When trigonal KAgOsBr$_6$ (space group P312, trigonal) is calculated with r²SCAN+rVV10, the energy of formation is -0.61 eV/atom.